{"formula": "Cu3Al14S24", "sg": "#8", "xc": "r2SCAN", "hydrostatic bulk modulus [GPa]": 89.9}
{"formula": "NiV4S8", "sg": "#12", "xc": "r2SCAN", "hydrostatic bulk modulus [GPa]": 65.3}
{"formula": "CoNb3Se8", "sg": "#25", "xc": "r²SCAN+rVV10", "hydrostatic bulk modulus [GPa]": 37.2}
{"formula": "Sr6RuIr2O12", "sg": "#12", "xc": "r2SCAN", "hydrostatic bulk modulus [GPa]": 147}